Calculated properties

* ZrSnF6 (P2/c), S on F's site, site 4g at 0.24 0.31 0.42: r2SCAN+rVV10 with HSE06 band edges (remark: further charges may be stable) number of unpaired spins in charge state +3 0.00, number of unpaired spins in charge state +1 0.00, number of unpaired spins in charge state 0 1, number of unpaired spins in charge state -1 0.00
* monoclinic Ti2Ir2BiAs (Pm), Ir-site vacancy (VIr), Wyckoff position 1a (0.74, 0, 0.01): r2SCAN with HSE06 band edges number of unpaired spins in charge state +1 0.00, number of unpaired spins in charge state 0 1, number of unpaired spins in charge state -1 2, number of unpaired spins in charge state -2 3
* GaAs, Ti interstitial defect (Ti_i): r2SCAN with HSE06 band edges (remark: further charges may be stable) number of unpaired spins in charge state +2 2, number of unpaired spins in charge state +1 3
* monoclinic As2Se3, Ru interstitial defect (Ru_i): r2SCAN+rVV10 with HSE06 band edges number of unpaired spins in charge state +2 0.00, number of unpaired spins in charge state +1 1, number of unpaired spins in charge state 0 0.00, number of unpaired spins in charge state -1 1, number of unpaired spins in charge state -2 0.00
* ZrO2 (Pca21), La on Zr's site: r2SCAN with HSE06 band edges number of unpaired spins in charge state +1 0.00, number of unpaired spins in charge state 0 1, number of unpaired spins in charge state -1 0.00
* Ca3WO6 (R-3), interstitial W: r2SCAN with HSE06 band edges (remark: further charges may be stable) number of unpaired spins in charge state +6 0.00, number of unpaired spins in charge state +5 1, number of unpaired spins in charge state +3 1, number of unpaired spins in charge state +2 2, number of unpaired spins in charge state +1 1
* monoclinic CaH2P2O7 (C2/c), Mg on the Ca site (MgCa): r2SCAN with HSE06 band edges number of unpaired spins in charge state +1 1, number of unpaired spins in charge state 0 0.00
* ZnBeSe2 (I-42d), Be vacancy: r2SCAN with HSE06 band edges (remark: further charges may be stable) number of unpaired spins in charge state -1 1, number of unpaired spins in charge state -2 0.00